According to DFT-PBEsol, Cr2FeCoO6 (R3) has a volume of the conventional unit cell (hexagonal axes, Z = 3) of 279.6 Å³ and a volume per atom of 9.321 Å³.

At the DFT-PBEsol level, Al2BSb3 (I-4m2) shows a volume of the conventional unit cell (Z = 2) of 301.6 Å³.